First-principles data

formula & space group & functional & result \\
\hline
Ba₄InTaO₈ & Cmmm & r2SCAN shifted to the HSE06 gap & refractive index at long wavelengths 1.97; electronic permittivity 3.90; refractive index at 589 nm 2.01; birefringence at long wavelengths 0.034; birefringence at 589 nm 0.037; Abbe number 37 \\
AgBiMgTe3 & P21/m & HSE06 hybrid DFT & calculated least direct gap 0.24 eV; calculated band gap with spin-orbit coupling 0.00 eV \\